Crystal; Space group; Case; Theory; Remark; Result
antifluorite Na2Se; Fm-3m; Na vacancy, in the growth that favours it most; r2SCAN+rVV10 with HSE06 band edges; further charges may be stable; "defect formation energy at the valence band maximum (q = 0) 1.03 eV; defect formation energy at the valence band maximum (q = -1) 2.17 eV"
YLaO3; Pm-3m; -; r2SCAN; -; "threshold energy for strong absorption (10 per micrometer) 3.147 eV; optical reflectance for 589 nm light 16.80 %; real refractive index (589 nm) 2.389; absorption index k at 589 nm 0.000; real refractive index (193 nm) 1.573; absorption index k at 193 nm 1.359"
Mg5Y2Ca; I4/mmm; -; r2SCAN; -; DOS at EF 0.68 per eV per atom
Np3TlK4Se8; R-3m; 237Np Mössbauer spectrum; r2SCAN+rVV10; -; Np Mössbauer shift δ (w.r.t. NpAl2) 11 mm/s
Mn2TiF8; C2/m; -; r2SCAN+U; -; net magnetization 0.0 μB/atom
CdGa2SnP4; I-42m; -; HSE06; -; calculated minimum direct energy gap 1.70 eV
Zn4B6O13; I-43m; -; r2SCAN; -; "mean on-site interatomic force constant (IFC) for Zn 189 N/m; mean on-site interatomic force constant (IFC) for B 506 N/m; mean on-site interatomic force constant (IFC) for O 397 N/m"
Ta2SrO6; P4/mmm; -; r2SCAN; -; "hole effective mass in the ab plane 2.4 m_0; hole eff. mass (c direction) 1.4 m_0"